Compound, Space group, Case, Theory, Remark, Result
monoclinic Mg3Zn2As4, C2/m, -, r²SCAN, -, field gradient Vzz (Zn) -2.58 ×10²¹ V/m²; field gradient's asymmetry (Zn) 0.50; quadrupole coupling size (Zn) 7.62 MHz; highest NQR line (Zn) 2.19 MHz
rhombohedral Ba4NiO6, R-3c, 300 K, r2SCAN+U, -, cubic forces at classical thermal displacements percent of harmonic 17; four phonon percent of heat carrying phonons scattering 5; tunnelling percent of conductivity 9
ZnGaNO, Pca21, -, GGA-PBEsol, doubtful, reflectance at 589 nm 16.27 %; extinction coefficient at 589 nm 0.257
tetragonal Tl2CuCoF6, I4/mmm, -, r2SCAN+U, -, computed least direct gap 0.37 eV; computed band gap with spin-orbit coupling 0.36 eV
rhombohedral HgP2, R3m, -, r2SCAN+rVV10, -, elastic constant (C11) 122 GPa; elastic constant (C12) 23.5 GPa; elastic constant (C13) 9.9 GPa; elastic constant (C33) 35.1 GPa; elastic constant (C44) 3.9 GPa; elastic constant (C14) 0.4 GPa
tetragonal RaGa2Po4, I422, -, HSE, -, computed band gap 0.52 eV
PdS(001) [P42/m] deposited on Te2SO7(010) [Pmn21], -, -, r2SCAN+rVV10, -, work of separation 0.07 J/m²; shortest distance across 2.24 Å; interface dipole 0.75 eV
CsAgFeF6, Pnma, -, r2SCAN+U, -, field gradient Vzz (Cs) -3.29 ×10²¹ V/m²; field gradient's asymmetry (Cs) 0.79; quadrupole coupling size (Cs) 0.273 MHz; highest NQR line (Cs) 0.055 MHz; field gradient Vzz (Ag) 22.3 ×10²¹ V/m²; field gradient's asymmetry (Ag) 0.26
rhombohedral Zr3N2, R-3m, -, HISS, "doubtful: the average over energy may be far from the value at the Fermi level itself, and can even change the other way", density of states within about 0.2 eV of the Fermi level 0.242 states/eV per atom
monoclinic Sr2AuAs2, C2/m, -, r2SCAN+rVV10, -, absorption of a small sphere in water (400 to 700 nm) 11 μm²/μm³; absorption of a small sphere in water (700 to 1350 nm) 2.5 μm²/μm³
tetragonal MgTi2Pt3, P4/mmm, -, r²SCAN, -, width of hyperbolic range 0.00 eV; mean interband ε2 from 800 to 2500 nm 41
Ho2O2(CN2), P-3m1, electrons, HSE, -, Seebeck coefficient at 900 K (doping 1e+18 per cm³) -608 μV/K; Seebeck coefficient at 900 K (doping 1e+19 per cm³) -411 μV/K; Seebeck coefficient at 900 K (doping 1e+20 per cm³) -222 μV/K; Seebeck coefficient at 900 K (doping 1e+21 per cm³) -93 μV/K
monoclinic Li2MnBr5, Cm, -, r2SCAN+U+rVV10 shifted to the HSE06 gap, -, refractive index at long wavelengths 2.07; electronic permittivity 4.30; refractive index at 589 nm 2.56; birefringence at long wavelengths 0.389; birefringence at 589 nm 1.192; onset of direct absorption at 1 per μm 1.77 eV
orthorhombic ZnAl14Si, Amm2, -, r²SCAN, "metallic, and in good metals electrons carry most of the heat", bulk over shear modulus 2.71; longitudinal sound speed 6.58 km/s; transverse sound speed 3.27 km/s; mean sound speed 3.67 km/s; Debye temperature 436 K; minimum lattice thermal conductivity 1.2 W/(m K)
hexagonal W4Fe3, P6/mmm, -, r²SCAN, -, interband ε2 (3 eV) 20; interband ε2 (5 eV) 14
Eu3PbN, Pm-3m, -, r2SCAN+rVV10, -, "electrons per atom (filled shells, Eu 5d) 1.4; band centre from the Fermi level (filled shells, Eu 5d) -1.77 eV; electrons per atom (filled shells, Eu 4f) 6.7; band centre from the Fermi level (filled shells, Eu 4f) -0.35 eV; electrons per atom (filled shells, Pb 6s) 1.4; band centre from the Fermi level (filled shells, Pb 6s) -7.96 eV"